Calculated properties

Within DFT-HSE06, a substitutional Sn impurity at the In site (SnIn) (next to 3 P and 1 Sb) in ordered In$_{0.75}$Ga$_{0.25}$P$_{0.5}$Sb$_{0.5}$ (P3m1) (16.7% Sn substitution) (remark: doubtful: the moment doesn't fit the electron count, so bands are partly filled on this k-mesh) is found to have a theoretical HOMO-LUMO energy gap ΔE$_{HL}$ of 0.000 eV, a net μ$_{spin}$ per cell of 0.778 μB and a largest local spin magnetic moment μ$_{spin}$ of 0.179 μB.